Computed values

trigonal ZnCd2S2Te [P3m1] / PET-OMat-S (machine-learned potential) / elastic stiffness coefficient c44: 16.19 GPa / polycrystalline Poisson's ratio ν (Hill average): 0.336 / isotropic aggregate VP: 3.760 km/s / transverse sound velocity vt of the polycrystalline aggregate: 1.867 km/s / Debye temperature from elastic constants: 207.2 K
trigonal ordered InTe0.5Se0.5 [P3m1] / rev-vdW-DF2 / elastic stiffness coefficient c44: 10.42 GPa / polycrystalline Poisson's ratio ν (Hill average): 0.265
tetragonal PtCo4Ti5 [P4/mmm] / SevenNet-0 (machine-learned potential) / elastic stiffness coefficient c44: 36.58 GPa / polycrystalline Poisson's ratio ν (Hill average): 0.440
trigonal Pt2HfO6 [P-31m] / PET-OMat-S (machine-learned potential) / elastic stiffness coefficient c44: 128.4 GPa / polycrystalline Poisson's ratio ν (Hill average): 0.311 / isotropic aggregate VP: 5.497 km/s / transverse sound velocity vt of the polycrystalline aggregate: 2.876 km/s / Debye temperature from elastic constants: 422.9 K
trigonal Rh2SrO6 [P-31m] / DFT (PBEsol) (remark: doubtful) / elastic stiffness coefficient c44: 35.81 GPa / polycrystalline Poisson's ratio ν (Hill average): 0.328 / isotropic aggregate VP: 5.216 km/s / transverse sound velocity vt of the polycrystalline aggregate: 2.639 km/s / Debye temperature from elastic constants: 370.8 K
tetragonal Pb2BeMgAs4 [I-4] / DFT (PBEsol) / elastic stiffness coefficient c44: 31.46 GPa / maximum zone-centre vibrational frequency of the computational cell: 505.9 cm^-1 / polycrystalline Poisson's ratio ν (Hill average): 0.307 / isotropic aggregate VP: 3.738 km/s / transverse sound velocity vt of the polycrystalline aggregate: 1.974 km/s / Debye temperature from elastic constants: 222.4 K
MgY2Ni9 [R3m] / SevenNet-0 (machine-learned potential) / elastic stiffness coefficient c44: 48.25 GPa / polycrystalline Poisson's ratio ν (Hill average): 0.336 / isotropic aggregate VP: 5.311 km/s / transverse sound velocity vt of the polycrystalline aggregate: 2.643 km/s / Debye temperature from elastic constants: 367.3 K
tetragonal ordered Hf0.5Ti1.5Ge [I4mm] / PET-OMAD-S (machine-learned potential) / elastic stiffness coefficient c44: 72.30 GPa / polycrystalline Poisson's ratio ν (Hill average): 0.302
tetragonal CdPt6Sc [P4/mmm], at the lattice parameters of ScPt6Zn / SevenNet-l3i5 (machine-learned potential) / elastic stiffness coefficient c44: 92.04 GPa / polycrystalline Poisson's ratio ν (Hill average): 0.357 / isotropic aggregate VP: 4.387 km/s / transverse sound velocity vt of the polycrystalline aggregate: 2.069 km/s / Debye temperature from elastic constants: 276.6 K
trigonal FeBaTeO6 [P312] / DFT (PBEsol) / elastic stiffness coefficient c44: 35.30 GPa / largest atomic spin magnetic moment: 1.688 Bohr magnetons / polycrystalline Poisson's ratio ν (Hill average): 0.317 / isotropic aggregate VP: 5.436 km/s / transverse sound velocity vt of the polycrystalline aggregate: 2.815 km/s / Debye temperature from elastic constants: 386.2 K